Computed values

Mg-Pt-Cu-Au compound MgPtCuAu (space group Pmmm, no. 47) by DFT (r2SCAN) → average Bader charge of Mg 1.64 e, average Bader charge of Pt -0.99 e, average Bader charge of Cu 0.14 e, average Bader charge of Au -0.79 e
Sc2PdO (space group C2/m) by DFT (r2SCAN) → average Bader charge of Sc 1.69 e, average Bader charge of Pd -1.91 e, average Bader charge of O -1.46 e
BaSrMgZn (space group P4mm) by DFT (r2SCAN) → average Bader charge of Ba 0.96 e, average Bader charge of Sr 1.17 e, average Bader charge of Mg -0.84 e, average Bader charge of Zn -1.29 e
SrBiO(BO3) (space group C2/m) by DFT (r2SCAN) → average Bader charge of Sr 1.68 e, average Bader charge of Bi 1.79 e, average Bader charge of B 2.40 e, average Bader charge of O -1.47 e
Ta-Nb-Au compound Ta4Nb3Au2 (space group C2/m, no. 12) by DFT (r2SCAN) → average Bader charge of Ta 0.38 e, average Bader charge of Nb 0.46 e, average Bader charge of Au -1.45 e
C16H13NO2 (space group P-1, no. 2) by r2SCAN+rVV10 → average Bader charge of C 0.17 e, average Bader charge of H 0.06 e, average Bader charge of O -1.12 e, average Bader charge of N -1.21 e
Cu-Au-Zn compound Cu5Au2Zn5 (space group C2/m, no. 12) by DFT (r2SCAN) → average Bader charge of Cu -0.02 e, average Bader charge of Au -0.79 e, average Bader charge of Zn 0.33 e
Ag2F8GeSr (space group P2/m, no. 10) by DFT (r2SCAN) → average Bader charge of Ag 0.80 e, average Bader charge of Sr 1.75 e, average Bader charge of Ge 2.79 e, average Bader charge of F -0.77 e
V3GaC2 (vanadium gallium carbide) (space group P6_3/mmc, no. 194) by DFT (r2SCAN) → average Bader charge of V 1.33 e, average Bader charge of Ga -0.59 e, average Bader charge of C -1.70 e
Sr2Ti6O11N2 (space group Cm) by DFT (r2SCAN) → average Bader charge of Sr 1.67 e, average Bader charge of Ti 2.26 e, average Bader charge of O -1.26 e, average Bader charge of N -1.50 e
Ag2Ca3O14Si4 (space group C2/c, no. 15) by DFT (r2SCAN) → average Bader charge of Ag 1.28 e, average Bader charge of Ca 1.66 e, average Bader charge of Si 3.31 e, average Bader charge of O -1.48 e
Ti-Co-Zn compound Ti2Co2Zn (space group P4/mbm, no. 127) by DFT (r2SCAN) → average Bader charge of Ti 1.31 e, average Bader charge of Co -1.20 e, average Bader charge of Zn -0.22 e
Rb2S2SeSn2 (space group C2/m, no. 12) by r2SCAN+rVV10 → average Bader charge of Rb 0.80 e, average Bader charge of Sn 0.85 e, average Bader charge of Se -1.05 e, average Bader charge of S -1.12 e
Br2Ge3La3 (space group C2/m, no. 12) by r2SCAN+rVV10 → average Bader charge of La 1.54 e, average Bader charge of Ge -1.03 e, average Bader charge of Br -0.76 e
CsReCl6 (cesium rhenium chloride) (space group R-3, no. 148) by r2SCAN+rVV10 → average Bader charge of Cs 0.89 e, average Bader charge of Re 1.99 e, average Bader charge of Cl -0.48 e
AsCuOY (space group P4/nmm, no. 129) by DFT (r2SCAN) → average Bader charge of Y 2.13 e, average Bader charge of Cu 0.20 e, average Bader charge of As -0.91 e, average Bader charge of O -1.42 e
Ca4ISbTe2 (space group I4/mmm, no. 139) by r2SCAN+rVV10 → average Bader charge of Ca 1.46 e, average Bader charge of Sb -1.97 e, average Bader charge of Te -1.50 e, average Bader charge of I -0.88 e
barium lanthanum indate (space group P2_1/c, no. 14) by DFT (r2SCAN) → average Bader charge of Ba 1.57 e, average Bader charge of La 2.07 e, average Bader charge of In 1.92 e, average Bader charge of O -1.39 e
LaRuAs2 (lanthanum ruthenium arsenide) (space group I4/mmm, no. 139) by DFT (r2SCAN) → average Bader charge of La 1.61 e, average Bader charge of Ru -0.29 e, average Bader charge of As -0.66 e
barium tritelluride (space group Pmma, no. 51) by r2SCAN+rVV10 → average Bader charge of Ba 1.43 e, average Bader charge of Te -0.48 e
Ti9In3C2 (space group P-3m1) by DFT (r2SCAN) → average Bader charge of Ti 1.04 e, average Bader charge of In -1.57 e, average Bader charge of C -2.31 e
C18H4F10N2O (space group P1, no. 1) by r2SCAN+rVV10 → average Bader charge of C 0.55 e, average Bader charge of H 0.11 e, average Bader charge of O -1.14 e, average Bader charge of N -1.26 e, average Bader charge of F -0.67 e
NiAu3Sn6 (space group P21/c) by DFT (r2SCAN) → average Bader charge of Ni -0.38 e, average Bader charge of Au -0.83 e, average Bader charge of Sn 0.48 e
C15b MgNi4Y by DFT (r2SCAN) → average Bader charge of Y 1.52 e, average Bader charge of Mg 1.53 e, average Bader charge of Ni -0.76 e
KSr2PuBr8 (space group P2/m) by r2SCAN+U → average Bader charge of K 0.85 e, average Bader charge of Sr 1.61 e, average Bader charge of Pu 1.98 e, average Bader charge of Br -0.76 e
C9H21Bi (space group Pc) by r2SCAN+rVV10 → average Bader charge of C -0.09 e, average Bader charge of Bi 0.86 e, average Bader charge of H 0.00 e
Ta-V-Ir compound Ta3VIr4 (space group P2/m, no. 10) by DFT (r2SCAN) → average Bader charge of Ta 1.35 e, average Bader charge of V 1.08 e, average Bader charge of Ir -1.29 e
Ba4BrI2In (space group P2/m, no. 10) by r2SCAN+rVV10 → average Bader charge of Ba 1.21 e, average Bader charge of In -2.00 e, average Bader charge of I -0.94 e, average Bader charge of Br -0.96 e
cesium tin fluoride (space group Pnma, no. 62) by DFT (r2SCAN) → average Bader charge of Cs 0.92 e, average Bader charge of Sn 1.54 e, average Bader charge of F -0.82 e
Mg-Pt-Cu compound MgPt3Cu2 (space group Cmmm, no. 65) by DFT (r2SCAN) → average Bader charge of Mg 1.63 e, average Bader charge of Pt -0.77 e, average Bader charge of Cu 0.34 e
Ca-Au-In-Ga compound CaAu2InGa (space group P4/nmm, no. 129) by DFT (r2SCAN) → average Bader charge of Ca 1.46 e, average Bader charge of Au -1.08 e, average Bader charge of In 0.35 e, average Bader charge of Ga 0.36 e
CaCuAs2O7 (space group P21/c) by r2SCAN+U → average Bader charge of Ca 1.68 e, average Bader charge of Cu 1.32 e, average Bader charge of As 2.84 e, average Bader charge of O -1.24 e